First-principles data

## Al1 Sc1 Se3 (Pnma)
r2SCAN+rVV10 results
shear modulus: 18.9 GPa
Young's modulus E: 48.1 GPa
Poisson's ratio: 0.27
ρ_calc: 3.99 g/cm³
hydrostatic bulk modulus: 34.4 GPa
universal elastic anisotropy index: 1.1